Simulation summary

* face-centered cubic platinum (111) on top of hexagonal cadmium sulfide (0001)A: r2SCAN+rVV10 shortest distance across 2.23 Å, interface dipole 0.139 eV
* face-centered cubic aluminum (110) on top of triclinic Bi4O7 (010), coincidence cell 3: r2SCAN+rVV10 shortest distance across 1.72 Å, interface dipole 0.817 eV
* hexagonal zirconium (0001) on top of orthorhombic antimony selenide (100): r2SCAN+rVV10 shortest distance across 2.58 Å, interface dipole -0.25 eV
* tetragonal niobium arsenide (101) on top of hexagonal molybdenum ditelluride (0001): r2SCAN+rVV10 shortest distance across 3.03 Å, interface dipole 0.25 eV
* tetragonal Mn2Au (001) on top of hexagonal tungsten diselenide (0001): r2SCAN+rVV10 shortest distance across 2.67 Å, interface dipole 0.41 eV
* fluorite-type PtIn2 (110) on top of cubic lanthanum aluminate (110): r2SCAN+rVV10 shortest distance across 2.16 Å, interface dipole 0.60 eV
* P-6m2 WN(10-10) on R-3m CuAlO2(01-12): r2SCAN+rVV10 shortest distance across 2.00 Å, interface dipole 0.89 eV
* body-centered cubic tantalum (110) on top of orthorhombic beryllium silicon nitride (010): r2SCAN+rVV10 shortest distance across 2.32 Å, interface dipole 0.966 eV
* tetragonal zirconium dihydride (101) on top of tetragonal Ba4As2O (101): r2SCAN+rVV10 shortest distance across 2.54 Å, interface dipole 2.25 eV
* hexagonal Sc5Si3 (0001) on top of trigonal lanthanum oxide (0001): r2SCAN+rVV10 shortest distance across 2.02 Å, interface dipole 1.41 eV
* cubic HoTl (110) on top of cubic indium arsenide (110): r2SCAN+rVV10 shortest distance across 2.78 Å, interface dipole -0.54 eV
* tetragonal titanium aluminide (110) on top of tetragonal lanthanum copper oxyselenide (102): r2SCAN+rVV10 shortest distance across 1.92 Å, interface dipole 1.03 eV